Simulation summary

Formula & Symmetry & Case & Theory & Remark & Result \\
\hline
Ba4ScIr3O12 & R-3m & - & r2SCAN & - & elastic constant C$_{11}$ 185 GPa; elastic constant C$_{12}$ 104 GPa; elastic constant C$_{13}$ 82.1 GPa; elastic constant C$_{33}$ 244 GPa \\
tetragonal PdTaGe$_{2}$ & P4/nmm, tetragonal & - & r2SCAN & - & phonon-limited basal-plane resistivity at 300 K 52.54 μΩ-cm; phonon resistivity ρ$_{ph}$ parallel to c at T = 300 K 132.7 μΩ-cm; electron-phonon coupling constant λ 0.586; 300 K electron mean free path 4.308 nm \\
hexagonal GaSrPO & P6$_{3}$mc, hexagonal & - & r2SCAN & - & main Raman peak position 286 cm-1; % of total integrated Raman intensity in the dominant peak 41; scattering efficiency of the strongest Raman line 260 ×10⁻⁹ per cm per sr; total Raman scattering efficiency 630 ×10⁻⁹ per cm per sr; average electronic permittivity ε$_{el}$ 6.24 \\
monoclinic Zn$_{8}$S$_{3}$Se$_{2}$Te$_{3}$ & Pm, monoclinic & substitutional Sb on the Se site (SbSe) (site 2 of 2), 1/4 substitution & r²SCAN+rVV10 & doubtful & calculated largest energy gap near the Fermi level 0.518 eV \\
orthorhombic B$_{3}$P$_{2}$As & Pmm2, orthorhombic & - & vdW-DF3-opt1 & - & calculated smallest valence-to-conduction band gap at the same k-point 1.254 eV \\
Cs3Ca2PaO6 & C2/m & - & r2SCAN & - & energy spacing of the two uppermost valence bands 0.01 eV \\
hexagonal Mo$_{6}$GeSi$_{2}$ & P$\bar{6}$2m, hexagonal & - & PET-OMat-S (machine-learned potential) & - & average volume per atom 15 Å^3/atom \\
orthorhombic CdSnS$_{2}$ & Pmmm, orthorhombic & - & optB88-vdW & - & calculated band gap E$_{g}$ 0.0 eV \\
NaUO2F2 & P21/c & - & HSE06 & - & maximum absolute site-projected moment within U spheres 0.89 μB \\
tetragonal SnAlY$_{6}$ & P4/mmm, tetragonal & - & PBEsol & - & minimum optical phonon frequency ω$_{min}$ at the Γ point (imaginary modes negative) 66.09 cm-1; phonon-limited basal-plane resistivity at 300 K 60.41 μΩ-cm; phonon resistivity ρ$_{ph}$ parallel to c at T = 300 K 60.15 μΩ-cm; electron-phonon coupling constant λ 0.693; 300 K electron mean free path 2.587 nm \\
orthorhombic GeSe(001) on monoclinic LuNbO$_{4}$(010) & - & - & r²SCAN+rVV10 with HSE06 band edges & - & valence-band offset (GeSe minus LuNbO$_{4}$) 3.42 eV; conduction-band offset (GeSe minus LuNbO$_{4}$) -0.449 eV \\
monoclinic Ti$_{4}$Lu$_{2}$O$_{11}$ & C2/c, monoclinic & Ti vacancy defect (VTi), frac. coords [0.03, 0.48, 0.4], Wyckoff symbol 8f & r²SCAN with HSE06 band edges & - & (−1/−2) thermodynamic transition level above the valence band edge 2.00 eV; (−1/−2) thermodynamic transition level below the conduction band edge 2.81 eV; (−2/−4) thermodynamic transition level above the valence band edge 2.14 eV; (−2/−4) thermodynamic transition level below the conduction band edge 2.67 eV \\
cubic ordered Ba$_{0.25}$Sr$_{0.75}$O & Pm$\bar{3}$m, cubic & - & r2SCAN & - & average on-site force constant of Ba 133 N/m; average on-site force constant of Sr 101 N/m; average on-site force constant of O 77 N/m \\
tetragonal Ga$_{4}$Zn$_{3}$PtBa$_{2}$ & P$\bar{4}$m2, tetragonal & - & r2SCAN & - & occupation n_4s per Ga atom 1.5; occupied Ga 4s band center relative to the Fermi level -6.08 eV; occupation n_4p per Ga atom 2.8; occupied Ga 4p band center relative to the Fermi level -2.50 eV \\
monoclinic Ag$_{3}$GdCl$_{6}$ & C2, monoclinic & - & r²SCAN+rVV10 & - & electron DOS mass m$_{de}$ 33 m₀; effective density of states at the conduction band edge at 300 K 4.7e+21 cm⁻³; energy separation to the next conduction band of the same spin 0.06 eV; energy separation to the opposite-spin conduction band minimum 0.25 eV; effective hole mass 1.7 m₀; valence band DOS mass 8.4 m₀ \\
PdTeCl2 & P-1 & - & r²SCAN+rVV10 & - & hole effective mass m$_{h}$* at 23° to the [11$\bar{1}$] axis 0.87 m₀; hole effective mass m$_{h}$* at 10° to the [111] axis 3.0 m₀; hole effective mass m$_{h}$* at 19° to the [1$\bar{1}$0] axis 5.8 m₀ \\
rhombohedral Co$_{3}$Ag$_{5}$F$_{14}$ & R$\bar{3}$m, rhombohedral & - & r2SCAN & - & average volume per atom 14 Å^3/atom \\
monoclinic VNb$_{4}$Te$_{4}$ & Cm, monoclinic & double counting: fixed, bands: r2scan, kelvin: 600 & r²SCAN+DMFT at 600 K with a fixed double counting & - & percentage of magnetic-ion-derived states at the poorer edge of the DMFT gap E$_{g}$, reported as 0 if E$_{g}$ is zero or set by a wide band 0.00 % \\
β-LaSc$_{3}$B$_{4}$O$_{12}$ & - & temp. 600 K & r2SCAN & - & wavenumber below which modes carry 50% of the heat in a polycrystal with 100 nm grains 123 cm-1; wavenumber below which modes carry 90% of the heat in a polycrystal with 100 nm grains 424 cm-1 \\
orthorhombic In$_{2}$Sr$_{3}$Ge & Cmcm, orthorhombic & - & r2SCAN & - & work of adhesion to the (001) face of MgO calculated with the r²SCAN meta-GGA 0.24 J/m²; MgO(001) interface energy σ$_{int}$ from r2SCAN DFT 1.25 J/m²; r2SCAN wetting ratio W$_{a}$/W$_{c}$ on MgO(001) substrates 0.30 \\
Y4Pt3Ag & Pm & - & r2SCAN & - & elastic shear modulus 31.4 GPa; elastic modulus 85.2 GPa; Poisson's ratio ν 0.36; mass per unit volume 9.63 g/cc; bulk modulus 97.6 GPa; universal anisotropy factor A$_{U}$ 0.31 \\
tetragonal CuPt$_{3}$La$_{2}$Si$_{4}$ & P$\bar{4}$m2, tetragonal & (001) surface plane, outermost layer La, subsurface Si and, on the other side, outermost layer Pt, subsurface 2 Si & r2SCAN & - & mean specific surface energy 1.70 J/m²; isotropic part of the mean tensile surface stress 1.2 N/m \\
hexagonal NiMoP$_{2}$ & P6$_{3}$/mmc, hexagonal & holes in the valence band & r²SCAN + spin-orbit coupling & The undoped crystal's own electrons and holes change the coefficient by 10 μV/K or more up to 10²¹ per cm³ at 300 K, up to 10²¹ at 600 K and up to 10²¹ at 900 K, and the second set's often at heavier doping and lower temperature too. Those values, of which some even have their sign reversed, hang on the overlap, and on giving electrons and holes the same relaxation time. r2SCAN can close a real gap. HSE06 gives these bands no gap & 300 K Seebeck coefficient when doped to 1e+21 carriers per cubic centimeter -1 μV K⁻¹ \\
Hf2AlO & P63/mmc & - & HISS & without LO-TO splitting & highest-frequency Γ mode without LO–TO splitting 479 cm-1 \\
CdLa2PbO6 & R3 & - & PBEsol & - & average volume per atom 15 Å^3/atom \\
tetragonal Ir$_{4}$Rh & I4/m, tetragonal & - & r²SCAN+rVV10 & - & ΔE$_{f}$ 0.0 eV per atom \\
trigonal Sn$_{3}$Ti$_{2}$S$_{7}$Se$_{3}$ & P3m1, trigonal & -1.5% [11$\bar{2}$0] uniaxial strain & rVV10 & doubtful: the gap is so narrow that the bands may be crossed or inverted & calculated smallest valence-to-conduction band gap at the same k-point 0.256 eV \\
orthorhombic Sc$_{2}$KF$_{7}$ & Cmmm, orthorhombic & native Sc interstitial ($\mathrm{Sc_{i}}$) & r²SCAN with HSE06 band edges & further charges may be stable & ZPL (h⁺ capture at q = +2) 5.99 eV; reorganization energy for hole capture by the q = +2 defect 1.60 eV; mean phonon energy ħω for hole capture at q = +2 50 meV; lower-bound Huang-Rhys factor for capture of a hole by the defect with charge +2 32.0; classical barrier ΔE$_{b}$ for non-radiative hole capture in the +2 charge state 3.00 eV; PL peak position for radiative hole capture by the +2 charge state 4.39 eV \\
TiTa4W3 & P4/mmm & spin-orbit: if heavy & Ziman's formula (on r²SCAN's electron-phonon coupling, with PBEsol's spin-orbit correction) & - & d ln ρ$_{e}$-ph/dT at T = 300 K (r2SCAN, SOC-corrected where applicable) 0.358 % per K \\
orthorhombic Cu$_{2}$SrO$_{3}$ & Cmmm, orthorhombic & -1.5% [001] uniaxial strain & r2SCAN & - & density of electronic states g(E) within roughly 0.2 eV on either side of the Fermi level 0.310 states/eV per atom; energy relative to the unstrained structure 1.309 meV/atom; uniaxial normal stress (compression negative) -1.567 GPa \\
tetragonal Pd$_{6}$HfY & P4/mmm, tetragonal & - & r2SCAN & - & elastic shear modulus 76.0 GPa; elastic modulus 197 GPa; Poisson's ratio ν 0.30; mass per unit volume 11.4 g/cc; bulk modulus 162 GPa; universal anisotropy factor A$_{U}$ 0.22 \\
thortveitite-type Mg$_{2}$As$_{2}$O$_{7}$ & - & - & DD-r²SCANH & - & calculated band gap E$_{g}$ 7.2 eV \\